Computed values

crystal	space group	system	theory	result
SnGeSe2	-	sheet	CHGNet 0.3.0 (machine-learned potential)	softest optical mode frequency at q = 0 (negative if unstable) 22.93 1/cm
orthorhombic Nd1 Sb1 Te3 Y1	Pmm2	-	r2SCAN+rVV10	current spin polarisation (positive for majority spin) 0.0 %; v_F (rms) 14.18 10⁵ m/s; minimum plasma energy ħω_p over all directions 0.56 eV; bulk resistivity times mean free path, ρ_0λ 29.8 10⁻¹⁶ Ω m²; resistivity–mean free path product along the most favorable axis 19.6 10⁻¹⁶ Ω m²; max. eigenvalue of the ω_p tensor 6.00 eV
trigonal hafnium zirconium selenide Hf₂ZrSe₆	P-3m1	-	r2SCAN+rVV10	calculated band-gap energy 0.43 eV
rhombohedral ordered LiTa₀.₅Nb₀.₅O₃	R3	-	r2SCAN+rVV10	mean atomic volume 10.4 Å³/atom
tetragonal potassium magnesium chloride K₂MgCl₄	I4/mmm	-	DFT-r2SCAN	magnetic moment per atom 0.00 μB per atom
w-aluminum nitride	-	-1.5% biaxial strain in the (0001) plane	DFT-PBEsol	effective mass of electrons 0.31 m0
trigonal thallium vanadium oxide Tl₃V₅O₁₄	P31m	-	DFT-PBEsol	calculated band-gap energy 2.19 eV
cubic strontium manganese iron oxide Sr₂MnFeO₆	Fm-3m	-	r2SCAN+U	maximum local magnetic moment 3.60 μB; saturation magnetization 0.78 T; absolute value of the spin polarization at E_F 22 %; energy by which FM order is favored over the best competing order 37.9 meV per magnetic atom
tetragonal ordered Ga₀.₇₅Al₀.₂₅	I4/mmm	-	DFT-PBE	softest optical mode frequency at q = 0 (negative if unstable) 81.24 1/cm
cubic ordered Al₀.₇₅Ga₀.₂₅Sb	P-43m	-	DFT (LDA)	mean atomic volume 28.2 Å³/atom
tetragonal thallium barium iodide TlBaI₃	P4/nmm	-	r2SCAN+rVV10	wavenumber of the softest optical phonon 24 1/cm; highest phonon frequency 116 1/cm
tetragonal niobium zirconium nitride NbZrN₂	P4/nmm	-	DFT-PBEsol	density of electronic states g(E) within roughly 0.2 eV on either side of the Fermi level 0.375 states/eV per atom; G_VRH 148.3 GPa; Young's modulus E in the Hill approximation 380.9 GPa; elastic modulus C11 524.0 GPa; elastic modulus C12 260.4 GPa; elastic modulus C13 108.7 GPa
YCu3Te3	R-3	-	r2SCAN+rVV10	effective mass of electrons 0.66 m0
cubic lithium zinc germanide Li₂ZnGe	F-43m	-	HSEsol	calculated band-gap energy 0.40 eV
rhombohedral magnesium cobalt phosphide MgCo₄P	R3m	-	DFT-r2SCAN	maximum local magnetic moment 1.90 μB; saturation magnetization 0.92 T; absolute value of the spin polarization at E_F 43 %; energy by which FM order is favored over the best competing order 68 meV per magnetic atom
monoclinic magnesium iridium hydride Mg₂IrH₄	C2/m	-	linear response in PBEsol	electron-phonon coupling parameter λ_el-ph 0.66